Calculated properties

Q: What does r2SCAN give for AlCMoN in P6_3mc, no. 186?
A: The volume per atom is 9.3 Å^3/atom.

Task: estimate the r2SCAN result for AsBeLi in P4/nmm, no. 129.
Answer: compression modulus 57 GPa

Q: What does DD-r2SCANH give for vacancy-ordered double perovskite cesium tellurium chloride in Fm-3m, no. 225?
A: The calculated smallest valence-to-conduction band gap at the same k-point is 4.920 eV.

Q: What does r2SCAN with HSE06 band edges give for a vacant Ge site in GeLi2S4Sr in I-42m, no. 121 (remark: further charges may be stable)?
A: The luminescence band width at 300 K for capture of an electron by the defect with charge +2 is 0.52 eV.

As measured, Ni on TiO2 has a work of adhesion of 1.76 J/m² (liquid metal, sessile drop).
Task: estimate the r2SCAN+rVV10 result for Ni(111) on TiO2(101) (rutile structure) (remark: this method failed a lab check: a work of adhesion's change between two substrates).
Answer: interface separation energy 1.41 J m-2, work of adhesion (capped at twice the metal surface energy) 1.41 J m-2 and angle of contact 115 deg

Task: estimate the r2SCAN+rVV10 result for CaCs2S4Th in P2/m, no. 10.
Answer: Vzz(Ca) 1.22 ×10²¹ V/m², EFG asymmetry parameter η at the Ca site 0.19, magnitude of the Ca quadrupole coupling constant 1.20 MHz, highest-frequency Ca NQR line 0.257 MHz, Vzz(Th) 21.1 ×10²¹ V/m² and EFG asymmetry parameter η at the Th site 0.70

Task: estimate the r2SCAN result for Ni7Ti6 in R-3m, no. 166.
Answer: N(E) within ~0.4 eV of EF 1.023 states/eV per atom

Q: What does HSE06 give for a vacant Mg site in ordered Mg0.2Cd0.8Se in I-4, no. 82 (remark: further charges may be stable)?
A: The ε(+2/0) − Ev is 0.64 eV, the Ec − ε(+2/0) is 1.30 eV, the ε(0/−2) − Ev is 0.93 eV and the Ec − ε(0/−2) is 1.01 eV.

Task: estimate the r2SCAN result for Ag2Ba4Zn in I4/mmm, no. 139.
Answer: shortest Ba–Ag distance 3.53 Å and shortest Ba–Zn distance 3.53 Å

Task: estimate the r2SCAN result for Sc3Pd2Zn9 in Immm.
Answer: C_abs/V of a small sphere in water (400–700 nm) 23 μm²/μm³ and C_abs/V of a small sphere in water (700–1350 nm) 4.0 μm²/μm³

Q: What does r2SCAN give for Cu2MoPd9 in P4/mmm, no. 123?
A: The magnitude of the Cu quadrupole coupling constant is 3.46 MHz and the highest-frequency Cu NQR line is 1.73 MHz.

Q: What does r2SCAN give for DyNaO2 in I4_1/amd, no. 141?
A: The electron band mass is 0.42 mₑ.

Q: What does r2SCAN + spin-orbit coupling give for RhSiTe in P2_1/c, no. 14 (remark: The undoped crystal's own electrons and holes change the coefficient by 10 μV/K or more up to 10¹⁸ per cm³ at 600 K and up to 10¹⁹ at 900 K, and the second set's often at heavier doping and lower temperature too. Those values hang on the gap, and on giving electrons and holes the same relaxation time. r2SCAN usually makes a gap too narrow. HSE06 gives these bands a gap of 0.95 eV)?
A: The intrinsic electrical conductivity in the most conductive direction divided by the relaxation time at 300 K is 1.6e-05 ×10¹⁸ per Ω m s, the intrinsic electrical conductivity in the most conductive direction divided by the relaxation time at 600 K is 0.024 ×10¹⁸ per Ω m s, the intrinsic electrical conductivity in the most conductive direction divided by the relaxation time at 900 K is 0.40 ×10¹⁸ per Ω m s, the second-largest principal value of intrinsic σ/τ at 300 K is 1.1e-05 ×10¹⁸ per Ω m s, the second-largest principal value of intrinsic σ/τ at 600 K is 0.019 ×10¹⁸ per Ω m s and the second-largest principal value of intrinsic σ/τ at 900 K is 0.34 ×10¹⁸ per Ω m s.

Task: estimate the r2SCAN result for NiRh5Ir6 in Immm.
Answer: Drude plasma frequency 6.06 eV, Fermi velocity vF (rms) 4.10 ×10⁵ m/s, λ × ρ0 6.21 ×10⁻¹⁶ Ω m², minimum unscreened plasma frequency 5.84 eV, max. plasma freq. 6.22 eV and resistivity–mean free path product along the best axis 5.94 ×10⁻¹⁶ Ω m²

Task: estimate the r2SCAN result for cubic perovskite BaNbO3.
Answer: optical reflectivity R at 450 nm 7 %, optical reflectivity R at 550 nm 1 %, optical reflectivity R at 633 nm 74 % and optical reflectivity R at 650 nm 79 %

Task: estimate the r2SCAN result for MgHgSe2 in Pmn21.
Answer: r2SCAN electron-phonon coupling constant λ at a doping of 0.1 holes per atom 0.35, logarithmic average phonon frequency ω_log at 0.1 holes per atom in r2SCAN 5.7 meV, Tc (anisotropic, r2SCAN, 0.1 holes/atom) 0.0 K and r2SCAN Tc for p-type doping of 0.1 holes per atom 0.0 K

Q: What does HSE06 give for CuMg2O6Te in P1, no. 1?
A: The ε∞ is 3.67, the refractive index n is 1.92, the optical anisotropy Δn is 0.087, the below-gap reflectance is 0.099 and the electronic polarizability αe is 12.0 Å³ per formula unit.

Task: estimate the r2SCAN+U result for CrO8P2Ra in C2/m, no. 12.
Answer: ΔEf -2.66 eV/atom

Task: estimate the r2SCAN result for Ag7Mg2Zn2 in Imm2, no. 44.
Answer: occupation n_4d per Ag atom 9.9, EF-referenced center of mass of the occupied Ag 4d partial DOS -5.12 eV, occupation n_3d per Zn atom 10 and EF-referenced center of mass of the occupied Zn 3d partial DOS -7.66 eV

Q: What does r2SCAN+rVV10 give for BrFRa in P4/nmm, no. 129?
A: The energy separation between the two highest valence bands is 0.00 eV.

Q: What does r2SCAN give for Pt2RhTa in I4/mmm, no. 139?
A: The reflection dip wavelength λ_dip is 610 nm and the reflectance at the dip is 49 %.

Task: estimate the r2SCAN result for Co2Fe3Mn3Zr4 in R-3m, no. 166.
Answer: ΔEf -0.20 eV/atom

Task: estimate the r2SCAN result for In4RuSr in Cmcm, no. 63.
Answer: energy width ΔE of the hyperbolic window 0.00 eV and average interband ε₂ between 800 and 2500 nm 44

Task: estimate the r2SCAN+rVV10 result for an YGe3(010)/Ni(100) junction.
Answer: shortest interfacial contact distance 2.32 Å

Q: What does r2SCAN+rVV10 give for Mg5InBi4 in C2/m?
A: The volume per atom is 29.4 Å^3/atom.

Q: What does HSE06 give for a (11-20)-oriented surface of Ir3Sn2Ti2 in R3m, no. 160 (11.0 Å thick film)?
A: The N(E) within ~0.2 eV of EF is 0.250 states/eV per atom.

Task: estimate the HSE06 result for a vacant Si site in sinoite (disilicon dinitride oxide) (remark: the host may rearrange around v_Si(-2); v_Si can rearrange into a lower defect).
Answer: ε(0/−2) − Ev 2.66 eV and Ec − ε(0/−2) 3.95 eV

Task: estimate the r2SCAN+rVV10 with HSE06 band edges result for Tb incorporated on the Cu sublattice in Cu2SiTe3 in Cc, no. 9 (4a position (0, 0.09, 0), optimal growth conditions for forming this defect) (remark: further charges may be stable).
Answer: defect formation energy at mid-gap 2.69 eV

Task: estimate the HSE06 result for InMnPd2 in Fm-3m, no. 225 (remark: without LO-TO splitting).
Answer: highest-frequency Γ mode without LO–TO splitting 181 1/cm

Task: estimate the r2SCAN + spin-orbit coupling result for n-type carriers in N12P6TeZn4 in I-43m, no. 217.
Answer: peak thermoelectric power factor per relaxation time at 300 K 12 ×10¹⁰ W/(m K² s), peak thermoelectric power factor per relaxation time at 600 K 32 ×10¹⁰ W/(m K² s) and peak thermoelectric power factor per relaxation time at 900 K 51 ×10¹⁰ W/(m K² s)

Task: estimate the r2SCAN result for O in an interstitial site at the interface between TiSi(001) and the Si(111) substrate (at a coverage of 0.49 × 10¹⁴ atoms cm⁻²) (remark: an idealized interface; this method failed its lab check).
Answer: n-type SBH modulation by the interfacial dopant, relative to the undoped contact -0.02 eV

Task: estimate the HSE06 result for CdIrSr2 in Cm, no. 8 (+2.25% biaxial strain parallel to (001), zero out-of-plane strain).
Answer: lowest optical phonon frequency at Γ (imaginary shown as negative) 73.83 1/cm